First-principles data

[DFT (r2SCAN)] Y2V2O7 [Fd-3m], (211) surface, ending in half a plane of YV over 2 O: tensile surface stress averaged over directions = 0.0 N/m
[DFT (r2SCAN)] B2 Rh1 Ta2 [P4/mbm, #127]: mean Bader charge (Ta) = 1.46 e, mean Bader charge (Rh) = -0.88 e, mean Bader charge (B) = -1.02 e
[DFT (r2SCAN)] NaTlTcF6 [P-31c]: net magnetic moment = 0.00 μB/atom
[DFT (r2SCAN)] CaCuP [I41md]: interband ε2 (3 eV) = 12, interband ε2 (5 eV) = 7.3
[PET-OMat-S (machine-learned potential)] ordered Hf0.5Ti2.5C [Pm, #6]: bulk modulus = 129 GPa
[hybrid DFT (HSE06)] Cl6 Cs2 Th1(111) surface [Fm-3m, #225], 12.3 Å thick: mean distance to the nearest neighbour = 2.914 Å, distance between the film's outermost nuclei = 9.345 Å, shortest distance between two atoms = 2.667 Å
[DFT (r2SCAN)] ScHfSb2 [R-3m]: unscreened plasma energy of free electrons = 4.37 eV, least unscreened plasma energy over polarisations = 4.03 eV, lowest plasmon = 16.67 eV, sunlight absorbed by an opaque piece = 54 %, daylight through a 10 nm film = 33 %, width of hyperbolic range = 0.00 eV
[r2SCANh] Ba1 F6 Ge1 [R-3m, #166], in the BaSiF6 lattice: calculated smallest direct gap = 8.335 eV
[DFT (PBEsol)] β′-TiNi2Al: volume = 12.4 Å³/atom
[hybrid DFT (HSE06)] Sc3InS6 [R3]: formation energy = -1.73 eV/atom
[DFT (r2SCAN)] Ag1 Cu2 Pt3 [P-3m1, #164]: mean Bader basin volume (Pt) = 16.7 Å³, mean Bader basin volume (Cu) = 10.9 Å³, mean Bader basin volume (Ag) = 14.6 Å³
[r2SCAN+U] Cs4 Np1 O5 [I4, #79]: energy above hull = 54 meV/atom, density = 5.85 g/cm³
[DFT (r2SCAN)] CaYbH2Cl2 [P4mm], at 600 K: median free path (heat carriers) = 5.6 nm, median speed (heat carriers) = 2.1 km/s, median lifetime (heat carriers) = 2.7 ps
[DFT (r2SCAN)] Al2 Cu1 Ni4 [P21/m, #11]: mean Bader basin volume (Ni) = 13.8 Å³, mean Bader basin volume (Cu) = 12.8 Å³, mean Bader basin volume (Al) = 5.6 Å³
[r2SCAN+rVV10] P4/nmm PaAs2(001) on C2/m Al2O3(100) (remark: this method failed a lab check: work of separation): work of separation = 0.37 J/m²
[DFT (r2SCAN)] Nb1 O4 Si1 [I41/amd, #141], at a temperature of 600 K: frequency below which heat is carried in 100 nm grains (50%) = 126 cm-1, frequency below which heat is carried in 100 nm grains (90%) = 334 cm-1
[DFT (r2SCAN)] LaCuOSe [P4/nmm], self-trapped hole (remark: no self-trapped carrier was found): trapping energy = 0.00 eV
[HSE06+BSE] delafossite AgAlO2 [R-3m, #166], under uniaxial strain of +1.5% in the [11-20] direction, other dimensions fixed: binding energy of the lowest direct exciton = 0.420 eV, energy of the lowest bright exciton = 3.911 eV, onset of strong absorption (10 per μm) = 3.688 eV, reflectance at 589 nm = 17.84 %, refractive index at 589 nm = 2.462
[DFT (r2SCAN)] Ba3 Ir1 O6 Sr1 [R-3c, #167]: net magnetic moment = 0.09 μB/atom
[DFT (r2SCAN)] skutterudite UPt4Ge12: plasma frequency = 3.30 eV, rms Fermi velocity = 3.82 ×10⁵ m/s, resistivity times mean free path = 20.1 ×10⁻¹⁶ Ω m², spin polarisation of current = -1 %
[hybrid DFT (HSE06)] Al1 Cr1 La2 O6 [C2/m, #12]: sizes of the largest moments within atomic spheres (Cr) = 2.41 μB
[DFT (r2SCAN)] Au11 Mn3 [C2/m, #12]: largest spin moment within a sphere = 4.31 μB
[DFT (r2SCAN)] Tl2TiGe3O9 [P63/m]: bulk modulus = 75 GPa
[hybrid DFT (HSE06)] Pu1 S4 Sc1 Tl2 [P2/m, #10]: calculated band gap = 1.73 eV